DFT results

Os4SiGe3 (R3); r2SCAN meta-GGA; volume of the conventional unit cell (hexagonal axes) 347.4 Å³; number of formula units Z 3; volume per atom 14.47 Å³
gamma-Ni<sub>31</sub>Si<sub>12</sub>; optB86b-vdW; volume of the conventional unit cell (43 atoms) 466.6 Å³; volume per atom 10.85 Å³